Simulation summary

Within DFT (r2SCAN), Bi2DyO4Br(001) surface [P4/mmm, no. 123] (terminated by a half layer of Br, with Bi beneath) (remark: 4f levels left out) is found to have a directionally averaged tensile surface stress of 0.3 N/m.
Within DFT (r2SCAN), In2AgLa(110) surface [Cmcm, no. 63] (La-terminated, with Ag beneath) is found to have a directionally averaged tensile surface stress of 0.7 N/m.
Within DFT (r2SCAN), the (100) surface of Mg5Pd10Si16 [F-43m] (ending in Pd over 4 Si) is found to have a directionally averaged tensile surface stress of 1.0 N/m.
Within DFT (r2SCAN), V2P5O16(011) surface [P2/c, no. 13] (O-terminated, with O (out of PO), O, P (out of PO) and PO beneath) is found to have a directionally averaged tensile surface stress of 0.5 N/m.
Within r2SCAN+rVV10, ordered SnTe0.75Se0.25(010) surface [Cmmm, no. 65] (terminated by a half layer of Sn2Te2, with Sn2TeSe beneath) is found to have a directionally averaged tensile surface stress of 0.4 N/m.
Within DFT (r2SCAN), ZnAu3Mg2(001) surface [P4/mmm, no. 123] (terminated by a half layer of Zn, with Au beneath) is found to have a directionally averaged tensile surface stress of 0.4 N/m.
AgBO2(010) surface [Cc, no. 9] (Ag-terminated, with O beneath) was studied in DFT (r2SCAN), where its directionally averaged tensile surface stress equals 0.3 N/m.
Within r2SCAN+rVV10, the (110) surface of In2BiAs [I-42d] (ending in In over BiAs) is found to have a directionally averaged tensile surface stress of 0.6 N/m.
Within DFT (r2SCAN), the (100) surface of BaLu2O4 [Pnma] (ending in half a plane of Ba over O) is found to have a directionally averaged tensile surface stress of 0.9 N/m.
AlSrSiH(11-20) surface [P3m1, no. 156] (AlSrSiH-terminated, with AlSrSiH beneath) was studied in DFT (r2SCAN), where its directionally averaged tensile surface stress equals 1.2 N/m.
Within DFT (r2SCAN), ScO(101) surface [Pmmn, no. 59] (terminated by 2 O, with O beneath) is found to have a directionally averaged tensile surface stress of -0.6 N/m.
Within DFT (r2SCAN), GaCo5Y5(001) surface [Cmcm, no. 63] (terminated by a half layer of Ga, with Co beneath) is found to have a directionally averaged tensile surface stress of 1.5 N/m.
Co2LaB2(101) surface [I4/mmm, no. 139] (B-terminated, with Co beneath) was studied in DFT (r2SCAN), where its directionally averaged tensile surface stress equals 0.8 N/m.
Within DFT (r2SCAN), the (100) surface of UFeSi [Pnma] (ending in Si over Fe) is found to have a directionally averaged tensile surface stress of 1.1 N/m.
The (111) surface of SrBe13 [Fm-3c] (ending in half a plane of Be over 3 Be) was studied in DFT (r2SCAN), where its directionally averaged tensile surface stress equals 0.4 N/m.
Within DFT (r2SCAN), the (110) surface of Sr6Al7O16 [I-43d] (ending in half a plane of Al2O4 over Al, O, SrO2, AlO, Sr, 2 O, Sr2Al, 2 O, Sr, AlO, SrO2, O, Al and Al2O4) is found to have a directionally averaged tensile surface stress of 0.9 N/m.
The (100) surface of Ca2Pt2Al [C2/c] (ending in Ca over Pt) was studied in DFT (r2SCAN), where its directionally averaged tensile surface stress equals 1.6 N/m.
RbSb2PO12S2(010) surface [P-1, no. 2] (terminated by a half layer of O, with a half layer of O and OS beneath) was studied in DFT (r2SCAN), where its directionally averaged tensile surface stress equals 0.3 N/m.
Pt3CaP(201) surface [P4/nmm, no. 129] (P-terminated, with Pt beneath) was studied in DFT (r2SCAN), where its directionally averaged tensile surface stress equals 1.6 N/m.
Within DFT (r2SCAN), B2 GaNi(100) surface (terminated by a half layer of Ni, with Ga beneath) is found to have a directionally averaged tensile surface stress of 1.2 N/m.
half-Heusler RuHfSb(110) surface (RuHfSb-terminated, with RuHfSb beneath) was studied in DFT (r2SCAN), where its directionally averaged tensile surface stress equals 1.3 N/m.
Within DFT (r2SCAN), the (110) surface of Pd2MnSn [Fm-3m] (ending in Pd2MnSn over Pd2MnSn) is found to have a directionally averaged tensile surface stress of 2.1 N/m.
Ga3IrRh2(001) surface [P4/mmm, no. 123] (terminated by a half layer of Ga, with Rh, Ga and Ir beneath) was studied in DFT (r2SCAN), where its directionally averaged tensile surface stress equals 2.4 N/m.
Within DFT (r2SCAN), Cr3Sr2As2O2(114) surface [I4/mmm, no. 139] (terminated by a half layer of Cr, with SrAs beneath) is found to have a directionally averaged tensile surface stress of 0.2 N/m.